TaKN2 (space group #122); SCAN; volume of the conventional unit cell (16 atoms) 289.8 Å³
HfSnS4 (space group P-3m1); PBE+D3(BJ); volume of the conventional unit cell 132.2 Å³; number of formula units Z 1
Fr2KScI6 (space group Fm-3m); r2SCAN; volume of the conventional unit cell 1930 Å³; number of atoms in the cell 40
MnZn2CoSe4 (space group P-42m); MACE-MPA-0 (machine-learned potential) (remark: doubtful: it relaxed to a cell whose proportions differ from the given one's by over 8%); volume of the conventional unit cell (8 atoms) 185.2 Å³
C5FeS5 (space group #15); rVV10; volume of the conventional unit cell (44 atoms) 976.6 Å³
Au2RbKCs2P2 (space group #6); r2SCAN; volume of the conventional unit cell (8 atoms) 260.8 Å³
PtTe (space group #160); HISS; volume of the conventional unit cell (hexagonal axes, Z = 9) 395.8 Å³; volume per atom 21.99 Å³
InGa2AlP4 (space group P-4m2); LDA; volume of the conventional unit cell (8 atoms) 169.2 Å³
MgGe2 (space group #139); PBEsol; volume of the conventional unit cell (Z = 2) 112.8 Å³
Ga5CuY (space group #123); r2SCAN; volume of the conventional unit cell 125.1 Å³; number of atoms in the cell 7; volume per atom 17.87 Å³
GaV4GeC2 (space group #187); PET-OMat-S (machine-learned potential); volume of the conventional unit cell 95.63 Å³; number of atoms in the cell 8
4H-zinc sulphide; Stillinger-Weber (force field); volume of the conventional unit cell (8 atoms) 157.9 Å³; volume per atom 19.74 Å³